Calculated properties

Q: What does r²SCAN+rVV10 give for amorphous Ga70Ge30 oxide (remark: a learned potential made the glass)?
A: The vibrational entropy S_vib at 300 K is 2.25 k_B per atom and the zero-point energy (ZPE) is 74.1 meV/atom.

Task: estimate the r²SCAN result for Sc2MgGe2 [P4/mbm].
Answer: energy above the convex hull 0.0 meV/atom, energy of cohesion 4.27 eV per atom, total density of states (TDOS) at EF 0.28 per eV per atom, Sommerfeld parameter γ from the bare DOS at EF 3.35 mJ/(mol K²) and mass density 4.47 g/cm3

Experiment gives Nb2GaC (P63/mmc) a density of 7.73 g/cm³ (theoretical density from lattice parameters).
Q: What does r²SCAN give for Nb2GaC [R3m]?
A: The energy above the convex hull is 0.0 meV/atom, the energy of cohesion is 6.43 eV per atom, the total density of states (TDOS) at EF is 0.41 per eV per atom, the Sommerfeld parameter γ from the bare DOS at EF is 3.88 mJ/(mol K²) and the mass density is 7.71 g/cm3.

Task: estimate the r²SCAN result for Nb14S5 [Pnma].
Answer: energy above the convex hull 0.0 meV/atom, energy of cohesion 6.17 eV per atom, total density of states (TDOS) at EF 0.50 per eV per atom, Sommerfeld parameter γ from the bare DOS at EF 22.4 mJ/(mol K²) and mass density 7.76 g/cm3